crystal	symmetry	system	experiment	functional	remark	result
Hf₂MoSi₂	P4/mbm, #127	-	-	DFT (LDA)	-	density of states within about 0.4 eV of the Fermi level 0.385 states/eV per atom
CaTa₂O₃(PO₄)₂	C2/c, #15	T = 300 K	-	DFT-r2SCAN	-	lattice thermal conductivity within one 100 nm grain (a) 2.8 W/(m K); lattice thermal conductivity within one 100 nm grain (b) 1.7 W/(m K); lattice thermal conductivity within one 100 nm grain (c) 2.5 W/(m K)
ordered CdSiAs₀.₅P₁.₅	C2, #5	-	-	G0W0 from r²SCAN (with r²SCAN's spin-orbit coupling added)	-	calculated least direct gap by G0W0 with spin-orbit coupling 2.02 eV; calculated excess of the least direct gap over the band gap by G0W0 with spin-orbit coupling 0.00 eV
Pd₅GeP	P4/mmm, #123	-	-	DFT-r2SCAN	-	electrons per atom (filled shells, P 3p) 3.5; band centre from the Fermi level (filled shells, P 3p) -5.71 eV
SnHPO₄	P2₁/c, #14	-	density 4 g/cm³	r²SCAN+rVV10	-	energy above hull 0.0 meV/atom; cohesive energy 4.87 eV/atom; density 4.06 g/cm³; formation energy with spin-orbit coupling -1.900 eV/atom
As (0001)/1L-PdSe₂	-	-	-	r²SCAN+rVV10 with HSE06 band edges	this method failed a lab check: a barrier's change between two contacts, against spectra	electron barrier 0.852 eV; hole barrier 1.393 eV
Mn3CoGa4	P4/mmm	-	-	r²SCAN-L	-	calculated band gap 0.00 eV
vuagnatite (CaAlSiO₄(OH))	-	T = 300 K	-	DFT-r2SCAN	-	median free path (heat carriers) 36 nm; median speed (heat carriers) 4.8 km/s; median lifetime (heat carriers) 6.8 ps
Sc₂NbAlB₈	P6/mmm, #191	(0001)-oriented surface	-	DFT-r2SCAN	-	surface energy 1.79 J/m2
SrYPd2	P4/mmm	-	-	r²SCAN+rVV10	-	formation energy -0.73 eV/atom
rocksalt BaO	-	-	-	derived from AFQMC on cohesion (with the RPA's size correction)	-	correlation contribution to the cohesive energy 2.05 eV per atom
ordered Fr₂Te₀.₅Se₀.₅	P4/mmm, #123	-	-	r²SCAN+rVV10	-	distance to the next valence band 0.00 eV